DFT results

PET-OMat-S (machine-learned potential) gives RhPd$_{2}$Ni (space group Pmm2, #25) a volume of the unit cell of 56.06 Å³ and a number of formula units Z of 1.
r2SCAN+D3(BJ)-ATM gives magnesium metasilicate (space group Ibam, #72) a cell volume of 555.1 Å³, a number of formula units Z of 8 and a volume per atom of 13.88 Å³.